Simulation summary

| Crystal | Space group | Theory | Result |
|---|---|---|---|
| SrLaZn2 | P4/mmm | DFT (r2SCAN) | ħω_p 4.04 eV; root-mean-square Fermi velocity 5.16 ×10⁵ m/s; electrical resistivity times electron MFP 16.3 ×10⁻¹⁶ Ω m²; plasma frequency along the direction where it is lowest 2.66 eV; ωp,max 4.58 eV; figure of merit ρλ along the optimal transport axis 12.9 ×10⁻¹⁶ Ω m² |
| CoSiSr | P4/nmm | r2SCAN+rVV10 | ħω_p 3.34 eV; root-mean-square Fermi velocity 4.57 ×10⁵ m/s; electrical resistivity times electron MFP 20.6 ×10⁻¹⁶ Ω m²; plasma frequency along the direction where it is lowest 3.19 eV; ωp,max 3.62 eV; figure of merit ρλ along the optimal transport axis 18.5 ×10⁻¹⁶ Ω m² |
| Cr4Mn | C2/m | DFT (r2SCAN) | ħω_p 2.84 eV; root-mean-square Fermi velocity 2.33 ×10⁵ m/s; electrical resistivity times electron MFP 15.8 ×10⁻¹⁶ Ω m²; plasma frequency along the direction where it is lowest 2.37 eV; ωp,max 3.40 eV; figure of merit ρλ along the optimal transport axis 13.4 ×10⁻¹⁶ Ω m² |
| Ba2In3Sn2 | C2/m | DFT (r2SCAN) | ħω_p 3.19 eV; root-mean-square Fermi velocity 6.11 ×10⁵ m/s; electrical resistivity times electron MFP 31.3 ×10⁻¹⁶ Ω m²; plasma frequency along the direction where it is lowest 1.87 eV; ωp,max 3.84 eV; figure of merit ρλ along the optimal transport axis 23.5 ×10⁻¹⁶ Ω m² |
| La3Pt2Ge4 | C2/m | DFT (r2SCAN) | ħω_p 2.88 eV; root-mean-square Fermi velocity 3.83 ×10⁵ m/s; electrical resistivity times electron MFP 24.7 ×10⁻¹⁶ Ω m²; plasma frequency along the direction where it is lowest 2.17 eV; ωp,max 3.33 eV; figure of merit ρλ along the optimal transport axis 17.9 ×10⁻¹⁶ Ω m² |
| Cu2O4P | P-1 | DFT (r2SCAN) | ħω_p 0.71 eV; root-mean-square Fermi velocity 1.14 ×10⁵ m/s; electrical resistivity times electron MFP 129 ×10⁻¹⁶ Ω m²; plasma frequency along the direction where it is lowest 0.44 eV; ωp,max 0.93 eV; figure of merit ρλ along the optimal transport axis 67.0 ×10⁻¹⁶ Ω m² |
| Al2Ni9Ti | P4/mmm | DFT (r2SCAN) | ħω_p 2.87 eV; root-mean-square Fermi velocity 2.32 ×10⁵ m/s; electrical resistivity times electron MFP 18.0 ×10⁻¹⁶ Ω m²; plasma frequency along the direction where it is lowest 2.55 eV; ωp,max 3.01 eV; figure of merit ρλ along the optimal transport axis 16.1 ×10⁻¹⁶ Ω m² |
| Pd6RhTa | I4/mmm | DFT (r2SCAN) | ħω_p 3.83 eV; root-mean-square Fermi velocity 3.46 ×10⁵ m/s; electrical resistivity times electron MFP 15.1 ×10⁻¹⁶ Ω m²; plasma frequency along the direction where it is lowest 3.35 eV; ωp,max 4.04 eV; figure of merit ρλ along the optimal transport axis 14.0 ×10⁻¹⁶ Ω m² |
| InPdZn11 | C2/m | DFT (r2SCAN) | ħω_p 6.76 eV; root-mean-square Fermi velocity 9.67 ×10⁵ m/s; electrical resistivity times electron MFP 11.3 ×10⁻¹⁶ Ω m²; plasma frequency along the direction where it is lowest 6.55 eV; ωp,max 6.90 eV; figure of merit ρλ along the optimal transport axis 10.9 ×10⁻¹⁶ Ω m² |
| Sc2Ni2Ga3 | C2/m | DFT (r2SCAN) | ħω_p 4.02 eV; root-mean-square Fermi velocity 3.65 ×10⁵ m/s; electrical resistivity times electron MFP 12.9 ×10⁻¹⁶ Ω m²; plasma frequency along the direction where it is lowest 2.76 eV; ωp,max 4.69 eV; figure of merit ρλ along the optimal transport axis 9.92 ×10⁻¹⁶ Ω m² |
| Au7Ca2Ga2 | C2/m | DFT (r2SCAN) | ħω_p 5.17 eV; root-mean-square Fermi velocity 7.83 ×10⁵ m/s; electrical resistivity times electron MFP 15.5 ×10⁻¹⁶ Ω m²; plasma frequency along the direction where it is lowest 3.70 eV; ωp,max 5.97 eV; figure of merit ρλ along the optimal transport axis 12.2 ×10⁻¹⁶ Ω m² |
| Ca4YPt5 | P4/mmm | DFT (r2SCAN) | ħω_p 4.80 eV; root-mean-square Fermi velocity 9.80 ×10⁵ m/s; electrical resistivity times electron MFP 21.5 ×10⁻¹⁶ Ω m²; plasma frequency along the direction where it is lowest 4.47 eV; ωp,max 4.96 eV; figure of merit ρλ along the optimal transport axis 19.9 ×10⁻¹⁶ Ω m² |
| Cu2Cr3GeS8 | R-3m | DFT (r2SCAN) | ħω_p 1.45 eV; root-mean-square Fermi velocity 1.98 ×10⁵ m/s; electrical resistivity times electron MFP 49.0 ×10⁻¹⁶ Ω m²; plasma frequency along the direction where it is lowest 0.82 eV; ωp,max 1.68 eV; figure of merit ρλ along the optimal transport axis 36.2 ×10⁻¹⁶ Ω m² |
| Sr2PdPt3As4 | P-4m2 | DFT (r2SCAN) | ħω_p 3.81 eV; root-mean-square Fermi velocity 4.32 ×10⁵ m/s; electrical resistivity times electron MFP 18.3 ×10⁻¹⁶ Ω m²; plasma frequency along the direction where it is lowest 2.64 eV; ωp,max 4.28 eV; figure of merit ρλ along the optimal transport axis 14.1 ×10⁻¹⁶ Ω m² |
| GaIn2Sn2Zn | Ibam | DFT (r2SCAN) | ħω_p 6.61 eV; root-mean-square Fermi velocity 9.87 ×10⁵ m/s; electrical resistivity times electron MFP 11.6 ×10⁻¹⁶ Ω m²; plasma frequency along the direction where it is lowest 6.24 eV; ωp,max 7.03 eV; figure of merit ρλ along the optimal transport axis 10.3 ×10⁻¹⁶ Ω m² |
| HfMgNiRh | F-43m | DFT (r2SCAN) | ħω_p 5.47 eV; root-mean-square Fermi velocity 5.49 ×10⁵ m/s; electrical resistivity times electron MFP 9.46 ×10⁻¹⁶ Ω m² |
| Ga2Pd | Cmce | DFT (r2SCAN) | ħω_p 6.31 eV; root-mean-square Fermi velocity 8.80 ×10⁵ m/s; electrical resistivity times electron MFP 11.3 ×10⁻¹⁶ Ω m²; plasma frequency along the direction where it is lowest 4.69 eV; ωp,max 7.04 eV; figure of merit ρλ along the optimal transport axis 9.50 ×10⁻¹⁶ Ω m² |
| HfSb3Sc2 | I4/mmm | r2SCAN+rVV10 | ħω_p 3.98 eV; root-mean-square Fermi velocity 6.83 ×10⁵ m/s; electrical resistivity times electron MFP 21.8 ×10⁻¹⁶ Ω m²; plasma frequency along the direction where it is lowest 3.89 eV; ωp,max 4.15 eV; figure of merit ρλ along the optimal transport axis 21.8 ×10⁻¹⁶ Ω m² |
| Ca2AcSnN | P4/mmm | r2SCAN+rVV10 | ħω_p 0.88 eV; root-mean-square Fermi velocity 5.55 ×10⁵ m/s; electrical resistivity times electron MFP 381 ×10⁻¹⁶ Ω m²; plasma frequency along the direction where it is lowest 0.39 eV; ωp,max 1.04 eV; figure of merit ρλ along the optimal transport axis 280 ×10⁻¹⁶ Ω m² |
| Ag4Al7 | C2/m | DFT (r2SCAN) | ħω_p 6.65 eV; root-mean-square Fermi velocity 9.58 ×10⁵ m/s; electrical resistivity times electron MFP 11.6 ×10⁻¹⁶ Ω m²; plasma frequency along the direction where it is lowest 6.21 eV; ωp,max 7.08 eV; figure of merit ρλ along the optimal transport axis 10.1 ×10⁻¹⁶ Ω m² |
| LiPu4F10 | P-1 | r2SCAN+U | ħω_p 0.55 eV; root-mean-square Fermi velocity 0.45 ×10⁵ m/s; electrical resistivity times electron MFP 93.7 ×10⁻¹⁶ Ω m²; plasma frequency along the direction where it is lowest 0.49 eV; ωp,max 0.63 eV; figure of merit ρλ along the optimal transport axis 65.5 ×10⁻¹⁶ Ω m² |
| B6Ce5Fe2 | R-3m | DFT (r2SCAN) | ħω_p 1.38 eV; root-mean-square Fermi velocity 1.07 ×10⁵ m/s; electrical resistivity times electron MFP 31.7 ×10⁻¹⁶ Ω m²; plasma frequency along the direction where it is lowest 0.69 eV; ωp,max 1.62 eV; figure of merit ρλ along the optimal transport axis 23.6 ×10⁻¹⁶ Ω m² |
| Ag3InCl7 | Cm | r2SCAN+rVV10 | ħω_p 1.55 eV; root-mean-square Fermi velocity 2.43 ×10⁵ m/s; electrical resistivity times electron MFP 57.2 ×10⁻¹⁶ Ω m²; plasma frequency along the direction where it is lowest 0.38 eV; ωp,max 2.51 eV; figure of merit ρλ along the optimal transport axis 23.9 ×10⁻¹⁶ Ω m² |
| BaInPt4 | F-43m | DFT (r2SCAN) | ħω_p 3.73 eV; root-mean-square Fermi velocity 5.89 ×10⁵ m/s; electrical resistivity times electron MFP 21.3 ×10⁻¹⁶ Ω m² |
| Al12Co4Y3 | P63/mmc | DFT (r2SCAN) | ħω_p 1.99 eV; root-mean-square Fermi velocity 2.88 ×10⁵ m/s; electrical resistivity times electron MFP 41.0 ×10⁻¹⁶ Ω m²; plasma frequency along the direction where it is lowest 1.81 eV; ωp,max 2.07 eV; figure of merit ρλ along the optimal transport axis 38.8 ×10⁻¹⁶ Ω m² |
| La5In3 | I4/mcm | DFT (r2SCAN) | ħω_p 1.95 eV; root-mean-square Fermi velocity 2.46 ×10⁵ m/s; electrical resistivity times electron MFP 36.1 ×10⁻¹⁶ Ω m²; plasma frequency along the direction where it is lowest 1.49 eV; ωp,max 2.64 eV; figure of merit ρλ along the optimal transport axis 22.9 ×10⁻¹⁶ Ω m² |
| Hf2InZn | I4/mmm | DFT (r2SCAN) | ħω_p 4.57 eV; root-mean-square Fermi velocity 4.71 ×10⁵ m/s; electrical resistivity times electron MFP 11.9 ×10⁻¹⁶ Ω m²; plasma frequency along the direction where it is lowest 3.55 eV; ωp,max 5.00 eV; figure of merit ρλ along the optimal transport axis 9.87 ×10⁻¹⁶ Ω m² |
| N3Sc2Ti2 | C2/m | DFT (r2SCAN) | ħω_p 2.59 eV; root-mean-square Fermi velocity 2.79 ×10⁵ m/s; electrical resistivity times electron MFP 22.0 ×10⁻¹⁶ Ω m²; plasma frequency along the direction where it is lowest 2.12 eV; ωp,max 3.01 eV; figure of merit ρλ along the optimal transport axis 17.1 ×10⁻¹⁶ Ω m² |
| Hf2PaSe6 | C2/m | r2SCAN+rVV10 | ħω_p 1.17 eV; root-mean-square Fermi velocity 2.10 ×10⁵ m/s; electrical resistivity times electron MFP 82.7 ×10⁻¹⁶ Ω m²; plasma frequency along the direction where it is lowest 0.78 eV; ωp,max 1.56 eV; figure of merit ρλ along the optimal transport axis 54.1 ×10⁻¹⁶ Ω m² |
| Au5Ba2Zn5 | Amm2 | DFT (r2SCAN) | ħω_p 3.66 eV; root-mean-square Fermi velocity 5.07 ×10⁵ m/s; electrical resistivity times electron MFP 20.6 ×10⁻¹⁶ Ω m²; plasma frequency along the direction where it is lowest 3.06 eV; ωp,max 4.35 eV; figure of merit ρλ along the optimal transport axis 15.4 ×10⁻¹⁶ Ω m² |
| AsBiCa2In | P21/m | r2SCAN+rVV10 | ħω_p 4.13 eV; root-mean-square Fermi velocity 10.4 ×10⁵ m/s; electrical resistivity times electron MFP 31.1 ×10⁻¹⁶ Ω m²; plasma frequency along the direction where it is lowest 0.62 eV; ωp,max 5.31 eV; figure of merit ρλ along the optimal transport axis 19.0 ×10⁻¹⁶ Ω m² |
| C3Hf5Sn2 | R-3m | DFT (r2SCAN) | ħω_p 4.75 eV; root-mean-square Fermi velocity 7.59 ×10⁵ m/s; electrical resistivity times electron MFP 17.2 ×10⁻¹⁶ Ω m²; plasma frequency along the direction where it is lowest 3.04 eV; ωp,max 5.40 eV; figure of merit ρλ along the optimal transport axis 13.6 ×10⁻¹⁶ Ω m² |